With r2SCAN and r2SCAN+rVV10, we obtain for SrCaMgAsP (space group Cmc21) a refractive index na (E ∥ a) of 2.712, a refractive index nb (E ∥ b) of 2.686 and a refractive index for light polarized along the c axis of 2.728.
Measurements on ZnCl2 (I-42d) find a refractive index of 1.687 (α, at 589 nm, in the basal plane) and a refractive index of 1.713 (α, at 589 nm, along c). With r2SCAN and r2SCAN+rVV10, we obtain for ZnCl2 (space group I-42d) a n (E ⊥ c) of 1.720 and a refractive index for light polarized along the c axis of 1.753.
With r²SCAN, we obtain for SrCu2GeSe4 (space group Ama2) a refractive index na (E ∥ a) of 2.923, a refractive index nb (E ∥ b) of 2.685 and a refractive index for light polarized along the c axis of 2.988.
With r2SCAN and r2SCAN+rVV10, we obtain for Janus SnSeS a n (E ⊥ c) of 2.959 and a refractive index for light polarized along the c axis of 2.487.
Calculations on NbOF3 (space group P212121) with r²SCAN yield a refractive index na (E ∥ a) of 1.681, a refractive index nb (E ∥ b) of 1.856 and a refractive index for light polarized along the c axis of 1.732.
Calculations on Ga2SiTe (space group I-42d) with r2SCAN and r2SCAN+rVV10 yield a n (E ⊥ c) of 3.506 and a refractive index for light polarized along the c axis of 3.468.
Experiment gives MoO3 (Pnma) a refractive index of 2.3. With r2SCAN and r2SCAN+rVV10, we obtain for MoO3 (space group Pc) a RI for light linearly polarised in the direction θ = 73° (from z), φ = 0° (from x) of 1.949, a RI for light linearly polarised in the direction θ = 17° (from z), φ = 180° (from x) of 2.499 and a refractive index nb (E ∥ b) of 2.554.
Calculations on MgBeTe2 (space group P-4m2) with r²SCAN yield a n (E ⊥ c) of 2.438 and a refractive index for light polarized along the c axis of 2.431.
In the lab, KNO3 (Pnma) shows a refractive index of 1.335 (at 589 nm, lower of two listed indices). With r²SCAN, we obtain for phase III KNO3 a n (E ⊥ c) of 1.537 and a refractive index for light polarized along the c axis of 1.337.